r2SCAN run on Ti5MnIr6 [P2/m] finished: elastic stiffness C11 = 388 GPa, elastic stiffness C12 = 154 GPa, elastic stiffness C13 = 182 GPa, elastic stiffness C22 = 409 GPa, elastic stiffness C23 = 140 GPa, elastic stiffness C33 = 368 GPa
r2SCAN run on Y2(SO4)3 [No. 167] finished: elastic stiffness C11 = 103 GPa, elastic stiffness C12 = 60.7 GPa, elastic stiffness C13 = 43.6 GPa, elastic stiffness C33 = 38.7 GPa, elastic stiffness C44 = 27.5 GPa, elastic stiffness C14 = -6.6 GPa
r2SCAN run on Cu2CdSnSe3S [No. 8] finished: elastic stiffness C44 = 31.0 GPa, elastic stiffness C55 = 31.1 GPa, elastic stiffness C66 = 13.4 GPa, elastic stiffness C15 = -0.3 GPa, elastic stiffness C25 = 0.3 GPa, elastic stiffness C35 = -0.1 GPa
r2SCAN+rVV10 run on C16H22CdN4O8 [No. 2] finished: elastic stiffness C45 = 1.0 GPa, elastic stiffness C46 = -2.8 GPa, elastic stiffness C56 = 2.2 GPa
r2SCAN+rVV10 run on La6Bi2AsTe3 [No. 12] finished: elastic stiffness C44 = 64.2 GPa, elastic stiffness C55 = 25.6 GPa, elastic stiffness C66 = 21.3 GPa, elastic stiffness C15 = 19.1 GPa, elastic stiffness C25 = -9.9 GPa, elastic stiffness C35 = -7.5 GPa
r2SCAN+rVV10 run on defect chalcopyrite CdAl2Se4 finished: elastic stiffness C16 = -1.5 GPa
r2SCAN run on CoNi2Rh [Ama2] finished: elastic stiffness C44 = 87.8 GPa, elastic stiffness C55 = 77.5 GPa, elastic stiffness C66 = 63.1 GPa
r2SCAN run on Ti4CN3 [No. 13] finished: elastic stiffness C11 = 555 GPa, elastic stiffness C12 = 146 GPa, elastic stiffness C13 = 150 GPa, elastic stiffness C22 = 562 GPa, elastic stiffness C23 = 158 GPa, elastic stiffness C33 = 549 GPa
r2SCAN run on K3PdF6 [P21/c] finished: elastic stiffness C44 = 13.0 GPa, elastic stiffness C55 = 9.2 GPa, elastic stiffness C66 = 14.2 GPa, elastic stiffness C15 = -1.9 GPa, elastic stiffness C25 = -3.2 GPa, elastic stiffness C35 = 4.7 GPa
r2SCAN run on CaPdF6 (calcium palladium fluoride) [No. 148] finished: elastic stiffness C15 = -10.1 GPa
r2SCAN+U run on Ba2Ni(BO3)2 [No. 12] finished: elastic stiffness C44 = 8.3 GPa, elastic stiffness C55 = 21.8 GPa, elastic stiffness C66 = 68.2 GPa, elastic stiffness C15 = -6.5 GPa, elastic stiffness C25 = 12.4 GPa, elastic stiffness C35 = -4.6 GPa
r2SCAN+rVV10 run on C6H8N10O10 [P-1] finished: elastic stiffness C45 = 3.5 GPa, elastic stiffness C46 = -5.2 GPa, elastic stiffness C56 = -6.8 GPa
r2SCAN run on VMn2B4 [Immm] finished: elastic stiffness C44 = 217 GPa, elastic stiffness C55 = 234 GPa, elastic stiffness C66 = 233 GPa
r2SCAN+rVV10 run on AgCd2GaTe4 (silver cadmium gallium telluride) [No. 121] finished: elastic stiffness C11 = 58.3 GPa, elastic stiffness C12 = 38.7 GPa, elastic stiffness C13 = 39.6 GPa, elastic stiffness C33 = 56.5 GPa, elastic stiffness C44 = 21.1 GPa, elastic stiffness C66 = 21.3 GPa
r2SCAN run on MgSeO3·2H2O [No. 14] finished: elastic stiffness C11 = 141 GPa, elastic stiffness C12 = 32.0 GPa, elastic stiffness C13 = 30.6 GPa, elastic stiffness C22 = 77.5 GPa, elastic stiffness C23 = 29.3 GPa, elastic stiffness C33 = 64.7 GPa
r2SCAN+rVV10 run on Pr3Au3Bi4 [I-43d] finished: elastic stiffness C11 = 126 GPa, elastic stiffness C12 = 53.1 GPa, elastic stiffness C44 = 41.8 GPa
r2SCAN run on Sc2(SeO3)3 [P63/m] finished: elastic stiffness C11 = 26.6 GPa, elastic stiffness C12 = 13.3 GPa, elastic stiffness C13 = 7.8 GPa, elastic stiffness C33 = 90.3 GPa, elastic stiffness C44 = 14.5 GPa
r2SCAN run on MgMnZrS4 (magnesium manganese zirconium sulfide) [No. 74] finished: elastic stiffness C11 = 100 GPa, elastic stiffness C12 = 39.0 GPa, elastic stiffness C13 = 60.3 GPa, elastic stiffness C22 = 133 GPa, elastic stiffness C23 = 57.7 GPa, elastic stiffness C33 = 86.4 GPa
r2SCAN run on La3Co2Si4 (lanthanum cobalt silicide) [No. 12] finished: elastic stiffness C46 = -2.6 GPa
r2SCAN+rVV10 run on CsOsH2Br8 [No. 2] finished: elastic stiffness C11 = 21.5 GPa, elastic stiffness C12 = 7.4 GPa, elastic stiffness C13 = 5.0 GPa, elastic stiffness C22 = 20.3 GPa, elastic stiffness C23 = 5.3 GPa, elastic stiffness C33 = 35.2 GPa
r2SCAN run on Mg3TiO2(BO3)2 [No. 26] finished: elastic stiffness C11 = 244 GPa, elastic stiffness C12 = 91.8 GPa, elastic stiffness C13 = 72.8 GPa, elastic stiffness C22 = 272 GPa, elastic stiffness C23 = 88.9 GPa, elastic stiffness C33 = 307 GPa
r2SCAN+rVV10 run on CdSb6S8I4 [No. 2] finished: elastic stiffness C24 = 1.7 GPa, elastic stiffness C25 = -3.0 GPa, elastic stiffness C26 = 2.3 GPa, elastic stiffness C34 = -0.7 GPa, elastic stiffness C35 = 4.3 GPa, elastic stiffness C36 = 0.8 GPa
r2SCAN+U run on CuMn2(AsO4)2 [No. 2] finished: elastic stiffness C45 = -3.3 GPa, elastic stiffness C46 = 6.9 GPa, elastic stiffness C56 = -5.6 GPa
r2SCAN run on CaY2SnO6 (calcium yttrium tin oxide) [No. 146] finished: elastic stiffness C11 = 253 GPa, elastic stiffness C12 = 126 GPa, elastic stiffness C13 = 87.3 GPa, elastic stiffness C33 = 173 GPa, elastic stiffness C44 = 65.9 GPa, elastic stiffness C14 = 5.3 GPa